DFT results

When the InHBr(001) surface [C2/m] (13.4 Å thick) is calculated with PBEsol, the surface electron affinity is 2.95 eV.
We ran HSE06 on the (201) surface of Pr3SbO7 [Cmcm] (ending in O (out of PrSbO2) over PrO (out of PrO2), O, PrO (out of PrO2) and PrSbO2, from the bulk band edges) (remark: 4f levels left out) and found that its surface electron affinity is 2.55 eV.
When a (010) thin film of barium magnesium fluoride (thickness t ≈ 7 Å) is calculated with r²SCAN, the electron affinity is 1.06 eV.
When the (100) surface of WV2O6 [P42/mnm] (7.0 Å film) is calculated with HSE12s (remark: doubtful: the run may have ended in a false, metastable or unconverged electronic or spin state), the surface electron affinity is 6.74 eV.